DFT results

Holes in Na7Al3O8 [P-1] was studied in r²SCAN + SOC (remark: The holes are so heavy that they may hop rather than move in bands, which the calculation assumes), where its thermopower S with 1e+18 carriers/cm³ at 900 K equals 839 μV/K, its thermopower S with 1e+19 carriers/cm³ at 900 K equals 641 μV/K, its thermopower S with 1e+20 carriers/cm³ at 900 K equals 442 μV/K and its thermopower S with 1e+21 carriers/cm³ at 900 K equals 245 μV/K.

cryolite-type Na3CuF6 [P21/c] was studied in derived from the RPA on the spins' coupling (on r²SCAN+U's orbitals) (remark: too small to rank the orders), where its EFM − E_AFM for the lowest antiparallel configuration (RPA) equals -1 meV per magnetic atom.